Computed values

Formula	Symmetry	Case	Functional	Remark	Result
HoNiBi	F-43m	-	r²SCAN + spin-orbit coupling	The undoped crystal's own electrons and holes change the coefficient by 10 μV/K or more up to 10¹⁸ per cm³ at 300 K, up to 10¹⁹ at 600 K and up to 10²⁰ at 900 K, and the second set's often at heavier doping and lower temperature too. Those values, of which some even have their sign reversed, hang on the gap, and on giving electrons and holes the same relaxation time. In the DFT code and without spin-orbit coupling, HSE06 gives these bands a gap of 0.30 eV	S$_{undoped}$(300 K) 59 μV/K; S$_{undoped}$(600 K) 3 μV/K; S$_{undoped}$(900 K) -17 μV/K
NaAlSeS	C2	-	r²SCAN	doubtful	directionally averaged hole effective mass (harmonic mean) 1.538 mₑ
orthorhombic magnesium silicon nitride	Pna2$_{1}$	-	HSE06	-	volume 10.6 A^3/atom
double perovskite Ca$_{2}$ScSbO$_{6}$	-	vacant O site (Va$_\text{O}$), crystallographic site 4e at (0.36, 0.21, 0.05), synthesis conditions most favoring the defect	r²SCAN with HSE06 band edges	further charges may be stable	formation energy for E$_{F}$ in the middle of the band gap 1.93 eV
BiIn$_{2}$Se$_{4}$	I4/m	-	r²SCAN+rVV10	-	avg. Bader charge (Bi) 0.86 e; avg. Bader charge (In) 1.13 e; avg. Bader charge (Se) -0.78 e
Cu$_{2}$BeSnTe$_{4}$	I$\bar{4}$	conduction electrons	r²SCAN + spin-orbit coupling	The undoped crystal's own electrons and holes change the coefficient by 10 μV/K or more up to 10¹⁸ per cm³ at 300 K, up to 10¹⁹ at 600 K and up to 10²⁰ at 900 K, and the second set's often at heavier doping and lower temperature too. Those values hang on the gap, and on giving electrons and holes the same relaxation time. r2SCAN usually makes a gap too narrow. HSE06 gives these bands a gap of 0.57 eV	thermoelectric power (TEP) at 600 K with doping of 1e+18 per cubic centimetre -66 μV/K; thermoelectric power (TEP) at 600 K with doping of 1e+19 per cubic centimetre -155 μV/K; thermoelectric power (TEP) at 600 K with doping of 1e+20 per cubic centimetre -148 μV/K; thermoelectric power (TEP) at 600 K with doping of 1e+21 per cubic centimetre -58 μV/K
Ti$_{5}$Si$_{2}$Sb	I4/mcm	-	r²SCAN	-	G-modulus 88.1 GPa; modulus of elasticity 218 GPa; Poisson's ratio 0.24; volumetric mass density 5.26 g/cm³; bulk modulus −V(∂P/∂V) 137 GPa; elastic anisotropy index Aᵁ 0.15
MgAuSb	F$\bar{4}$3m	-	r²SCAN	-	intraband plasma frequency 2.59 eV; root-mean-square Fermi velocity 6.43 ×10⁵ m/s; resistivity–mean free path product (ρλ) 51.6 ×10⁻¹⁶ Ω m²
Rb$_{5}$TaTl$_{2}$As$_{4}$	Pnma	-	r²SCAN+rVV10	-	magnetic moment 0.00 μB/atom
Mg$_{2}$In$_{2}$Te$_{5}$	P$\bar{3}$m1	-	r²SCAN+rVV10	-	formation enthalpy -0.68 eV atom⁻¹
Ti$_{6}$Rh$_{5}$Au	Immm	-	r²SCAN	-	minimum Ti–Rh interatomic distance 2.65 Å; minimum Ti–Au interatomic distance 2.78 Å
K$_{2}$Sc$_{2}$SnSe$_{6}$	C2/m	-	r²SCAN+rVV10	-	zz component of the K electric-field-gradient tensor in its principal axis system -1.86 ×10²¹ V/m²; EFG asymmetry (K) 0.03; magnitude of C$_{Q}$(K) 2.72 MHz; frequency of the uppermost K NQR line 1.36 MHz; zz component of the Sc electric-field-gradient tensor in its principal axis system -0.19 ×10²¹ V/m²; EFG asymmetry (Sc) 0.63
Ti7NbC4	R3m	-	PBEsol	doubtful	ρ(300 K) 67.2 μΩ-cm
NiCo$_{3}$S$_{4}$	P1	-	r²SCAN+rVV10	-	calculated band gap E$_{g}$ 0.00 eV
TaSe$_{2}$/single-layer SnSe contact	-	-	r²SCAN+rVV10 with HSE06 band edges	this method failed a lab check: a barrier's change between two contacts, against spectra	Schottky barrier to the conduction band 1.555 eV; Schottky barrier to the valence band -0.009 eV
Pd$_{5}$Cu$_{6}$Au	Immm	-	r²SCAN	-	Fermi-level density of states g(E$_{F}$) in the presence of SOC 0.26 per eV per atom
Mn$_{2}$FeGaN	C2/m	-	r²SCAN	-	calculated band gap E$_{g}$ 0.00 eV
Ga$_{4}$TiO$_{8}$	C2/m	-	r²SCAN	-	formation enthalpy -2.36 eV atom⁻¹
Li$_{2}$AlF$_{5}$	Cmcm	-	r²SCAN shifted to the HSE06 gap	-	lowest photon energy with direct absorption coefficient α$_{dir}$ ≥ 1 μm⁻¹ 10.43 eV; calculated E$_{onset}$ − E$_{g}$ 0.39 eV; lowest photon energy with direct absorption coefficient α$_{dir}$ ≥ 10 μm⁻¹ 10.86 eV; direct absorption coefficient at 589 nm 0.00 per μm; ideal PCE at 0.5 μm absorber thickness (direct transitions only) 0.0 %
Cd(CH$_{4}$N$_{2}$S)$_{2}$(SCN)$_{2}$ (bis(thiourea) cadmium thiocyanate)	P$\bar{1}$	-	r²SCAN+rVV10	-	mean Cd Bader volume 16.0 Å3; mean C Bader volume 8.7 Å3; mean N Bader volume 16.5 Å3; mean H Bader volume 3.0 Å3; mean S Bader volume 28.4 Å3
C$_{12}$H$_{7}$Cl$_{4}$NO$_{2}$S	P$\bar{1}$	-	r²SCAN+rVV10	-	zz component of the N electric-field-gradient tensor in its principal axis system -9.95 ×10²¹ V/m²; EFG asymmetry (N) 0.41; magnitude of C$_{Q}$(N) 4.92 MHz; frequency of the uppermost N NQR line 4.19 MHz; zz component of the S electric-field-gradient tensor in its principal axis system 4.78 ×10²¹ V/m²; EFG asymmetry (S) 0.14
Cu2ZnTiS4 (copper zinc titanium sulfide)	I-42m, #121	-	r²SCAN	-	averaged Cu self-IFC 70 N/m; averaged Zn self-IFC 97 N/m; averaged Ti self-IFC 248 N/m; averaged S self-IFC 152 N/m
Er$_{2}$FeNiC$_{2}$	P4$_{2}$/mmc	-	r²SCAN	4f moments left out	largest site-resolved magnetic moment 1.80 μ_B; magnetization 0.00 T; absolute value of the spin polarization at E$_{F}$ 0.00 %; energy gain of the FM state over the most stable alternative spin configuration -40 meV per magnetic atom
Sr$_{3}$Mn$_{2}$TiO$_{9}$	P$\bar{3}$m1	600 K	r²SCAN+U	-	lattice thermal conductivity (k$_{L}$) 4.3 W/mK; lattice thermal conductivity without isotope scattering 4.3 W/mK; lattice thermal conductivity of a polycrystal with 100 nm grains 3.8 W/mK; phononic thermal diffusivity 1.2 mm²/s; isochoric volumetric heat capacity 3.44 MJ/(m³ K); heat-capacity-weighted anharmonic phonon linewidth as a percentage of frequency 5.8
Na$_{2}$Cr$_{2}$SbS$_{6}$	C2/m	-	r²SCAN	-	3d orbital population per Cr atom (occupied states) 4.7; barycentre of the filled part of the Cr 3d band referenced to the valence band edge E$_{v}$ -2.69 eV; 5s orbital population per Sb atom (occupied states) 1.7; barycentre of the filled part of the Sb 5s band referenced to the valence band edge E$_{v}$ -9.13 eV; 5p orbital population per Sb atom (occupied states) 2.3; 3p orbital population per S atom (occupied states) 4.8
Cs$_{2}$Ac$_{2}$ZrSe$_{6}$	C2/m	antisite Zr on the Ac sublattice (Zr$_\text{Ac}$)	r²SCAN+rVV10 with HSE06 band edges	further charges may be stable	charge-state transition level (+1/0) referenced to the VBM 2.20 eV; donor ionization energy (+1/0) 0.48 eV
C$_{16}$H$_{18}$AuCl$_{2}$NO$_{2}$	P$\bar{1}$	-	r²SCAN+rVV10	-	zz component of the N electric-field-gradient tensor in its principal axis system -4.25 ×10²¹ V/m²; magnitude of C$_{Q}$(N) 2.10 MHz; frequency of the uppermost N NQR line 1.65 MHz
Ba$_{4}$Zn$_{2}$In	R$\bar{3}$m	-	r²SCAN	-	G-modulus 10.0 GPa; modulus of elasticity 25.0 GPa; Poisson's ratio 0.24; volumetric mass density 4.64 g/cm³; bulk modulus −V(∂P/∂V) 16.1 GPa; elastic anisotropy index Aᵁ 0.15
Ca2PtRhO6	C2/m	(010) surface, ending in Ca2PtRhO6 over Ca2PtRhO6	r²SCAN	-	WF 4.51 eV
amorphous Hf42Si34Al24 oxide	-	-	r²SCAN+rVV10	a learned potential made the glass; this method failed its lab check; its conductivities tend to be low	k$_{AF}$ (T = 100 K) 0.333 W/mK; k$_{AF}$ (T = 150 K) 0.468 W/mK; k$_{AF}$ (T = 200 K) 0.570 W/mK; k$_{AF}$ (T = 250 K) 0.648 W/mK; k$_{AF}$ (T = 400 K) 0.784 W/mK; k$_{AF}$ (T = 500 K) 0.831 W/mK
β-indium sulfide	-	-	r²SCAN	-	gravimetric heat capacity (T = 300 K) 0.356 J/g·K
orthorhombic CuTe(001)/rhombohedral CdCl$_{2}$(0001)	-	-	r²SCAN+rVV10	-	shortest interatomic distance across the interface 3.78 Å; interface dipole (ID) 0.0305 eV